Calculations on Li<sub>2</sub>SiN<sub>2</sub> (I4/mmm, no. 139) with r²SCAN yield a hole effective mass (harmonic mean over directions) of 1.305 m₀.
With r2SCAN+U, we obtain for NaTl2MoF6 (Fm-3m) a formation energy from the elements of -2.56 eV/atom.